Computed values

1. InSiTe3 (P-31m): rev-vdW-DF2 isolated-layer ionization energy IE (work function if metallic) 5.396 eV, net magnetic moment per unit area of a freestanding monolayer 0 μB per nm², calculated offset of the lowest direct gap above the band gap Eg in a free-standing single layer 0.04 eV, calculated band gap increase from bulk to freestanding monolayer 0.60 eV